Task: estimate the r²SCAN result for a (01-18)-oriented surface of Zr4BN3 [#166] (remark: on (01−18), next to B and Zr).
Answer: barrier to splitting gaseous H2 in r2SCAN 0.055 eV, barrier to splitting adsorbed H2 in r2SCAN 0.26 eV, transition-state energy for splitting H2 in r2SCAN 0.06 eV and energy of H2's fragments side by side in r2SCAN -0.99 eV